Computed values

Compound & Space group & Method & Electron density of states mass [m_e] & Effective density of conduction states at 300 K [per cm³] & Distance to the next conduction band [eV] & Hole mass [m_e] & Hole density of states mass [m_e] & Effective density of valence states at 300 K [per cm³] \\
\hline
cubic Fr$_{2}$HgSe & Fm$\bar{3}$m, #225 & r2SCAN+rVV10 & 1.1 & 2.8e+19 & 1.31 & 2.4 & 11 & 9.7e+20 \\
orthorhombic Na$_{2}$LiInSb$_{2}$ & Ibam, #72 & r2SCAN+rVV10 & 0.39 & 6.2e+18 & 1.13 & 0.45 & 0.89 & 2.1e+19 \\
trigonal Cs$_{2}$ZrF$_{6}$ & P$\bar{3}$m1, #164 & DFT-r2SCAN & 10 & 8.5e+20 & 0.00 & 29 & 43 & 7.1e+21 \\
tetragonal ordered TlI$_{0.2}$Br$_{0.8}$ & I4/mmm, #139 & r2SCAN+rVV10 & 0.88 & 2.1e+19 & 0.10 & 0.39 & 1.2 & 3.2e+19 \\